Task: estimate the HSE06 hybrid DFT result for CdZn3S3Te (Cm).
Answer: unit cell volume (16 atoms) 374.6 Å³ and volume per atom 23.41 Å³

Task: estimate the DFT (PBEsol) result for monoclinic Sr2Cu(AsO4)2 (C2/m).
Answer: cell volume (Z = 2) 396.5 Å³ and volume per atom 15.25 Å³

Q: What does r2SCAN meta-GGA give for orthorhombic CoPdPt14 (Amm2)?
A: The unit cell volume is 484.2 Å³ and the number of atoms in the cell is 32.

Q: What does r2SCAN+rVV10 give for Cd2ZnSe3 (Imm2)?
A: The unit cell volume is 314.9 Å³, the number of formula units Z is 2 and the volume per atom is 26.24 Å³.

Q: What does DFT (PBEsol) give for trigonal CsHf2N3 (P-3m1)?
A: The unit cell volume (Z = 1) is 89.00 Å³ and the volume per atom is 14.83 Å³.

Q: What does BEEF-vdW give for monoclinic Ba2N2H (C2/c)?
A: The volume of the unit cell (Z = 4) is 431.4 Å³.

Q: What does r2SCAN meta-GGA give for triclinic Cu13Ge2 (P-1)?
A: The cell volume is 179.4 Å³ and the number of atoms in the cell is 15.

Q: What does r2SCAN meta-GGA give for Y7Rh2Pd2 (Imm2)?
A: The cell volume (Z = 2) is 550.9 Å³.

Task: estimate the HSE06 hybrid DFT result for Mn2FeIn (F-43m) (remark: not the ground state).
Answer: unit cell volume 276.5 Å³ and number of formula units Z 4

Q: What does DFT-LDA give for alpha-magnesium bismuthide (P-3m1)?
A: The volume of the conventional unit cell is 135.7 Å³, the number of atoms in the cell is 5 and the volume per atom is 27.15 Å³.

Q: What does r2SCAN meta-GGA give for monoclinic HfSi2N4 (P2_1/c)?
A: The cell volume is 621.0 Å³ and the number of atoms in the cell is 56.

Task: estimate the r2SCAN+D3(BJ) result for monoclinic HfTiZr2Te8 (C2).
Answer: unit-cell volume 715.7 Å³ and number of formula units Z 2

Task: estimate the rVV10 result for monoclinic Zr4Te3Se5 (Cm).
Answer: unit cell volume 679.1 Å³ and number of formula units Z 2

Task: estimate the DFT (PBEsol) result for trigonal VMo2Si3C6 (P3m1).
Answer: unit-cell volume (Z = 1) 133.9 Å³

Q: What does DFT (PBEsol) give for ReAlPb (P4/nmm)?
A: The volume of the conventional unit cell (Z = 2) is 113.2 Å³ and the volume per atom is 18.86 Å³.

Task: estimate the PET-OMAD-S (machine-learned potential) result for tetragonal PbTe3 (P4/nmm).
Answer: unit-cell volume 257.5 Å³, number of formula units Z 2 and volume per atom 32.18 Å³

Q: What does r2SCAN meta-GGA give for monoclinic CaY2PdO6 (P2_1/c)?
A: The unit cell volume is 251.0 Å³ and the number of formula units Z is 2.

Task: estimate the DFT (PBE) result for Li3In (I4/mmm).
Answer: volume of the conventional unit cell 148.1 Å³ and number of atoms in the cell 8

Q: What does MACE-MPA-0+D3(BJ) (machine-learned potential) give for tetragonal barium thioaluminate (I422)?
A: The unit cell volume is 348.0 Å³ and the number of atoms in the cell is 14.

Task: estimate the r2SCAN meta-GGA result for tetragonal K2Np3O10 (I4/mmm).
Answer: unit cell volume (Z = 2) 444.3 Å³

Task: estimate the HSE06+D3 result for Ag2ZnGeTe4 (I-4).
Answer: unit cell volume 465.1 Å³, number of atoms in the cell 16 and volume per atom 29.07 Å³

Q: What does SevenNet-0 (machine-learned potential) give for trigonal LiSrCuF6 (P312)?
A: The volume of the unit cell (Z = 1) is 123.1 Å³.

Task: estimate the r2SCAN+U result for orthorhombic Li2V(PO4)F2 (Pnma).
Answer: conventional cell volume (Z = 4) 408.0 Å³ and volume per atom 10.20 Å³

Q: What does r2SCAN meta-GGA give for monoclinic NaBa4B10O18ClF2 (P2_1/c)?
A: The unit cell volume is 885.6 Å³ and the number of atoms in the cell is 72.

Q: What does r2SCAN meta-GGA give for rhombohedral ScZrNi2Sn2 (R3m)?
A: The unit cell volume (hexagonal axes, 18 atoms) is 345.1 Å³.

Q: What does DFT (PBEsol) give for orthorhombic Au2CdPbS4 (Pmn2_1)?
A: The cell volume V (Z = 2) is 383.8 Å³.

Task: estimate the DFT (PBEsol) result for monoclinic MoNbAs3 (C2/m).
Answer: cell volume 355.1 Å³ and number of formula units Z 4

Task: estimate the MACE-MPA-0 (machine-learned potential) result for hexagonal Co2PBr (P-6m2).
Answer: volume of the unit cell (4 atoms) 60.66 Å³

Task: estimate the PET-OMat-S (machine-learned potential) result for trigonal RuCoNiAl3 (P3m1).
Answer: conventional cell volume 74.46 Å³, number of formula units Z 1 and volume per atom 12.41 Å³

Q: What does GFN1-xTB (tight binding) give for trigonal Nb3MoS2Se6 (P3m1) (remark: doubtful: it relaxed to a cell whose proportions differ from the given one's by over 8%)?
A: The unit cell volume is 212.1 Å³ and the number of formula units Z is 1.

Q: What does CHGNet 0.3.0 (machine-learned potential) give for tetragonal trinickel aluminide (I4/mmm)?
A: The unit-cell volume (8 atoms) is 89.91 Å³.

Q: What does DFT (PBE) give for trigonal Ni2PBr (P3m1)?
A: The conventional cell volume (Z = 1) is 72.74 Å³.